Simulation summary

AMSET without the carriers' screening of phonons (r2SCAN's bands fitted to HSE06's, with spin-orbit coupling) gives Ba2GeAs2P2 (I212121) (temperature: 600, bands: hse06, carriers: electrons, doping: 19) a Seebeck coefficient with 10¹⁹ electrons per cm³ at 600 K by AMSET of -504 μV/K, a peak power factor with electrons at 600 K by AMSET of 13.1 μW/(cm K²), a peak power factor with electrons at 600 K by AMSET along the best axis of 18.3 μW/(cm K²), a ratio of the best axis's peak power factor with electrons at 600 K by AMSET to the worst axis's at that doping of 2.2 and a peak figure of merit with electrons at 600 K for an assumed lattice of 0.57.
r2SCAN gives Be2SnGeP4 (I-4, No. 82) (at a temperature of 300 K) a median free path (heat carriers) of 420 nm, a median speed (heat carriers) of 3.3 km/s and a median lifetime (heat carriers) of 120 ps.
r2SCAN+rVV10 predicts that the BaAu2 (10-11) surface (P6/mmm, No. 191) has a work function of 2.87 eV.
r2SCAN+rVV10 gives RuBi4I2 (I4/m, No. 87) (remark: without LO-TO splitting) a highest zone-center phonon frequency of 274 cm-1.
r2SCAN+U shifted to the HSE06 gap gives schafarzikite-type MnSb2O4 a refractive index at 589 nm (across c) of 2.13 and a refractive index at 589 nm (along c) of 2.18.
r2SCAN+rVV10 gives a-Ge16Sb20Se64 (at.%) (remark: a learned potential made the glass) an electronic dielectric constant of 7.76 and a static dielectric constant of 17.5.
r2SCAN predicts that LaMnIn4 (Pmma, No. 51) has a mean Bader charge (La) of 1.35 e, a mean Bader charge (Mn) of 0.07 e and a mean Bader charge (In) of -0.35 e.
DD-RSH-CAM predicts that a N substitutional on S in kesterite copper zinc germanium sulfide has a transition level above valence band (0/-1) of 1.16 eV and a transition level below conduction band (0/-1) of 1.26 eV.
r2SCAN gives Ba2MgAg4Al3 (P-4m2, No. 115) an interband ε2 (0.5 eV) of 64, an interband ε2 (0.75 eV) of 44, an interband ε2 (1 eV) of 36, an interband ε2 (1.25 eV) of 28, an interband ε2 (1.5 eV) of 23 and an interband ε2 (2 eV) of 14.
r2SCAN predicts that HfTiSnC (P63mc) has a band centre from the Fermi level (filled shells, Sn 5p) of -3.48 eV, an electrons per atom (filled shells, C 2p) of 3.3 and a band centre from the Fermi level (filled shells, C 2p) of -3.84 eV.
r2SCAN gives BaIn on amorphous SiO2 (remark: a learned potential made the glass) an effective work function of 2.869 eV, a work function of the parted electrode of 2.247 eV and a unrelaxed work of separation of 2.118 J/m².
SevenNet-0+D3(BJ) (machine-learned potential) gives cubic CsCdCl3 (Pm-3m) (+1.5% biaxial strain in the (001) plane) an energy relative to the unstrained cell of 2.448 meV/atom and a mean in-plane stress, positive in tension of 0.864 GPa.